Simulation summary

crystal; symmetry; theory; result
Ni3CoFe4; P4/mmm; DFT-PBEsol; magnetic moment per formula unit 13.39 μB
NaAuI4O12; C2; DFT-r2SCAN; total magnetic moment 0.00 μB/formula unit